First-principles data

formula; symmetry; theory; result
Pd2LaSiP; I4mm; optB86b-vdW; total spin moment per formula unit 0.00 μB
TlGaI4; P21/c; r²SCAN+rVV10; total magnetic moment 0.00 μB per formula unit
Fe2O3 (diiron trioxide); Pnnm; HSE06 hybrid DFT; total spin moment 0.00 μB per formula unit
BeCu4Ti; R3m; r2SCAN meta-GGA; net moment per formula unit 0.00 μB